DFT results

| Crystal | Symmetry | Case | Functional | Remark | Result |
|---|---|---|---|---|---|
| rhombohedral Sb | R$\bar{3}$m | - | r2SCAN meta-GGA | doubtful | density of states within about 0.4 eV of the Fermi level 0.130 states/eV per atom |
| monoclinic Cs$_{2}$NiP$_{2}$S$_{6}$ | P2$_{1}$/c | - | r2SCAN+rVV10 | - | rms displacement along one axis at 0 K (Cs) 0.051 Å; rms displacement along one axis at 0 K (Ni) 0.051 Å; rms displacement along one axis at 0 K (P) 0.048 Å; rms displacement along one axis at 0 K (S) 0.059 Å |
| Ca3Ni2Si4O14 | C2/c | - | r2SCAN+U | - | effective density of valence states at 300 K 7.2e+20 per cm³; distance to the next valence band of its spin 0.00 eV; distance to the valence top of the other spin 0.01 eV |
| tetragonal BaMgAsF | P4/nmm | - | r2SCAN meta-GGA | - | field gradient Vzz (Ba) 3.91 ×10²¹ V/m²; field gradient's asymmetry (Ba) 0.00; quadrupole coupling size (Ba) 22.3 MHz; highest NQR line (Ba) 11.2 MHz; field gradient Vzz (Mg) 0.36 ×10²¹ V/m²; field gradient's asymmetry (Mg) 0.00 |
| orthorhombic Ti$_{4}$Bi$_{2}$Sb$_{5}$As | Amm2 | -2.4% biaxial strain in the (010) plane | HSEsol | - | computed band gap 0.00 eV |
| rhombohedral Ba$_{3}$Mo$_{2}$O$_{6}$N$_{2}$ | R$\bar{3}$m | - | r2SCAN meta-GGA | - | volume 17.1 Å³/atom |
| orthorhombic HfVMn | Imma | - | r2SCAN meta-GGA | - | site moments (Hf) -0.38 μB; site moments (V) -1.40 μB; site moments (Mn) 2.66 μB |
| tetragonal MoNi$_{6}$Au | P4/mmm | - | r2SCAN meta-GGA | metallic, and in good metals electrons carry most of the heat | bulk over shear modulus 2.38; longitudinal sound speed 5.54 km/s; transverse sound speed 2.88 km/s; mean sound speed 3.22 km/s; Debye temperature 420 K; minimum lattice thermal conductivity 1.2 W/(m K) |
| double perovskite Sr$_{2}$LaBiO$_{6}$ | - | hole transport | r2SCAN with spin–orbit coupling | - | Seebeck coefficient at 900 K (doping 1e+18 per cm³) 836 μV/K; Seebeck coefficient at 900 K (doping 1e+19 per cm³) 638 μV/K; Seebeck coefficient at 900 K (doping 1e+20 per cm³) 440 μV/K; Seebeck coefficient at 900 K (doping 1e+21 per cm³) 247 μV/K |
| MgHg4Se5 | I-4m2 | holes | HSE06 with spin–orbit coupling | - | highest power factor over relaxation time (300 K) 4.8 ×10¹⁰ W/(m K² s); highest power factor over relaxation time (600 K) 14 ×10¹⁰ W/(m K² s); highest power factor over relaxation time (900 K) 28 ×10¹⁰ W/(m K² s) |
| monoclinic CaLa$_{2}$HfAs$_{4}$ | P2/m | - | r2SCAN+rVV10 | - | mean Bader charge (Ca) 1.40 e; mean Bader charge (La) 1.63 e; mean Bader charge (Hf) 1.87 e; mean Bader charge (As) -1.63 e |
| trigonal Ti$_{5}$Mo$_{4}$ | P$\bar{3}$m1 | - | PET-OMat-S (machine-learned potential) | - | lowest optical phonon at the zone centre (negative if imaginary) 90.78 cm⁻¹ |
| YSc3O | P21/c | (001) surface, ending in Sc2O over YSc | r2SCAN meta-GGA | - | work function 2.89 eV |
| HfTi5Al3 | P63/mcm | - | r2SCAN meta-GGA | - | field gradient Vzz (Hf) 8.50 ×10²¹ V/m²; field gradient's asymmetry (Hf) 0.00; quadrupole coupling size (Hf) 693 MHz; highest NQR line (Hf) 148 MHz; field gradient Vzz (Al) 0.98 ×10²¹ V/m²; field gradient's asymmetry (Al) 0.64 |
| orthorhombic ordered Hg$_{0.5}$Cd$_{0.5}$Te | Pna2$_{1}$ | - | HSE06+D3 | - | volume 33.5 Å³/atom |
| monoclinic La$_{3}$Pt$_{2}$Ge$_{4}$ | C2/m | - | r2SCAN meta-GGA | - | volume 22.7 Å³/atom |